Calculated properties

Compound	Symmetry	Functional	Result
triclinic WTeSe3I	P-1	r2SCAN+rVV10	I NQCC (absolute value) 510 MHz; highest I NQR frequency 148 MHz
tetragonal Ca2NiIr3Si4	P-4m2	DFT-r2SCAN	Ni NQCC (absolute value) 3.02 MHz; highest Ni NQR frequency 1.51 MHz
monoclinic CsThS2F	P21/m	r2SCAN+rVV10	Th NQCC (absolute value) 1547 MHz; highest Th NQR frequency 454 MHz; principal component of the electric field gradient at the fluorine site 1.12 ×10²¹ V/m²; η_Q(F) 0.02
tetragonal HfZrZn	I4mm	DFT-r2SCAN	Zr NQCC (absolute value) 2.27 MHz; highest Zr NQR frequency 0.682 MHz; principal component of the electric field gradient at the zinc site -1.12 ×10²¹ V/m²; η_Q(Zn) 0.00; Zn NQCC (absolute value) 3.30 MHz; highest Zn NQR frequency 0.990 MHz